Calculated properties

Task: estimate the phonons alone in PBEsol, with the spins held in order, at 300 K result for MnFeCo<sub>6</sub> (P4/mmm).
Answer: intrinsic (phonon-limited) resistivity ρ at 300 K 6.31 μΩ·cm and phonon-limited electron MFP at 300 K 29.9 nm

Task: estimate the r2SCAN result for AgZnIrF6 (P-31c) (at 300 K).
Answer: force from third-order IFCs as % of that from second-order IFCs at classical thermal displacements 20, 100 × τ<sub>4ph</sub>⁻¹/τ<sub>total</sub>⁻¹ for heat-carrying modes 16 and Wigner coherence term as a percentage of total κ<sub>L</sub> 19

Q: What does HSE06 give for VO2 (Pbca)?
A: The highest V on-site moment magnitude within atom-centered spheres is 0.79 μ_B.

Q: What does r²SCAN+rVV10 give for rhombohedral La₆US₁₂ (R3̄)?
A: The EFG V<sub>zz</sub> (La) is -10.8 ×10²¹ V/m², the EFG asymmetry parameter η at the La site is 0.31, the size of the La NMR quadrupolar coupling C<sub>Q</sub> is 53.9 MHz, the highest NQR transition frequency for La is 11.4 MHz, the EFG V<sub>zz</sub> (U) is 19.7 ×10²¹ V/m² and the EFG asymmetry parameter η at the U site is 0.00.